First-principles data

We ran r2SCAN+rVV10 on Cs2Au3Sb4 (space group Fmmm, orthorhombic) and found that its worst-axis ρ0λ is 300 ×10⁻¹⁶ Ω m².
When HfZrCSe (space group P63mc, hexagonal) is calculated with r2SCAN meta-GGA, the worst-axis ρ0λ is 54.7 ×10⁻¹⁶ Ω m².
We ran r2SCAN meta-GGA on Ti3Si4 (space group Cmcm, orthorhombic) and found that its worst-axis ρ0λ is 32.4 ×10⁻¹⁶ Ω m².
We ran r2SCAN meta-GGA on Y2Ni5Zn12 (space group R-3m) and found that its worst-axis ρ0λ is 19.3 ×10⁻¹⁶ Ω m².
We ran r2SCAN meta-GGA on Ca2PtAu3Ga4 (space group P-4m2) and found that its worst-axis ρ0λ is 65.0 ×10⁻¹⁶ Ω m².
We ran r2SCAN meta-GGA on ZrIn5 (space group P4/mmm, tetragonal) and found that its worst-axis ρ0λ is 16.0 ×10⁻¹⁶ Ω m².
We ran r2SCAN meta-GGA on Ba2ZnIn4Ga3 (space group P-4m2) and found that its worst-axis ρ0λ is 47.2 ×10⁻¹⁶ Ω m².
We ran r2SCAN meta-GGA on Sc4NiAl3 (space group P4/mmm, tetragonal) and found that its worst-axis ρ0λ is 24.5 ×10⁻¹⁶ Ω m².
We ran r2SCAN meta-GGA on Zr2Fe15Al2 (space group R-3m, rhombohedral) and found that its worst-axis ρ0λ is 20.3 ×10⁻¹⁶ Ω m² and its degree of transport spin polarisation is 66 %.
When CePtSi (space group I41md, tetragonal) is calculated with r2SCAN meta-GGA, the worst-axis ρ0λ is 45.2 ×10⁻¹⁶ Ω m².
We ran r2SCAN meta-GGA on Cu3InS4 (space group Pmn21) and found that its worst-axis ρ0λ is 32.9 ×10⁻¹⁶ Ω m².
When Sr2Cu2Al3 (space group C2/m, monoclinic) is calculated with r2SCAN meta-GGA, the worst-axis ρ0λ is 26.0 ×10⁻¹⁶ Ω m².